When NbIr3Al2 (P4/mmm) is calculated with GAM, the unit cell volume (Z = 1) is 86.16 Å³.
When Ga2S3 (P321) is calculated with vdW-DF3-opt2, the unit cell volume (Z = 14) is 1475 Å³.
When fluorite-type SnO2 is calculated with rev-vdW-DF2, the unit cell volume is 133.2 Å³ and the number of atoms in the cell is 12.
We ran PBEsol on Mn4Ir7Ge6 (Im-3m, No. 229) and found that its unit cell volume (34 atoms) is 503.9 Å³.